According to PW91, ZnO (biaxially strained by -0.5% in the (0001) plane) has a strain energy of 0.532 meV/atom and a mean in-plane stress σ_∥ (positive = tensile) of -1.091 GPa.
At the GFN1-xTB (tight binding) level, InGaN2 (space group P-4m2, #115) (biaxially strained by +1% in the (110) plane) shows a strain energy of 1.074 meV/atom and a mean in-plane stress σ_∥ (positive = tensile) of 1.153 GPa.
According to CHGNet 0.3.0 (machine-learned potential), LaCo2B2 (space group I4/mmm, #139) (+1% uniaxial deformation along [001]) has a strain energy of 0.537 meV/atom and a tension-positive uniaxial stress of 1.254 GPa.
According to PET-MAD-S 1.6 (machine-learned potential), AlN (ε_biax = +1% in the (10-10) plane, all other strains zero) has a strain energy of 2.958 meV/atom and a mean in-plane stress σ_∥ (positive = tensile) of 4.450 GPa.
At the PBEsol level, hexagonal diamond Si ([1-100], [11-20] shear strain component = +0.75%) shows a strain energy of 0.229 meV/atom and a shear stress of 0.494 GPa.
At the r2SCAN level, GeSi3 (space group P3m1) (-1% biaxial strain in the (0001) plane) shows a strain energy of 3.068 meV/atom and a mean in-plane stress σ_∥ (positive = tensile) of -2.379 GPa.
At the non-SCC DFTB (tight binding) level, alpha-quartz SiO2 (space group P3_121, #152) (ε_biax = +2.4% in the (0001) plane, all other strains zero) shows a strain energy of 3.165 meV/atom and a mean in-plane stress σ_∥ (positive = tensile) of 1.652 GPa.
At the vdW-DF level, cubic BaF2 (space group Fm-3m, #225) (-2.4% uniaxial deformation along [001]) shows a strain energy of 2.851 meV/atom and a tension-positive uniaxial stress of -1.826 GPa.
According to r2SCAN, AlB2N2P (space group P3m1, #156) (biaxially strained by -0.75% in the (0001) plane) has a strain energy of 1.834 meV/atom and a mean in-plane stress σ_∥ (positive = tensile) of -3.800 GPa.
At the PBEsol level, carobbiite (KF) (biaxially strained by +1% in the (001) plane) shows a strain energy of 0.521 meV/atom and a mean in-plane stress σ_∥ (positive = tensile) of 0.747 GPa.
According to r2SCAN, cooperite (PtS) (ε_biax = -4.5% in the (001) plane, all other strains zero) has a strain energy of 72.06 meV/atom and a mean in-plane stress σ_∥ (positive = tensile) of -15.07 GPa.
According to PET-OMat-S (machine-learned potential), CdAs2 (space group I4_122, #98) (ε_biax = -2.4% in the (001) plane, all other strains zero) has a strain energy of 6.546 meV/atom and a mean in-plane stress σ_∥ (positive = tensile) of -1.772 GPa.